First-principles data

With r2SCAN with hybrid band edges, we obtain for amorphous Hf0.5Si0.5O1.22N0.52 on a 4H-SiC substrate (remark: a learned potential made the glass; this method failed a lab check: barrier for electrons) an electron barrier height of 1.00 eV.
Calculations on a film of Pd(110) [Fm-3m] on Si2N2O(110) [Cmc2_1], lattice match 3 with r2SCAN+rVV10 with HSE06 band edges (remark: this method failed a lab check: a barrier's change between two metals on one substrate) yield an n-SBH of 4.52 eV and a p-SBH of 2.14 eV.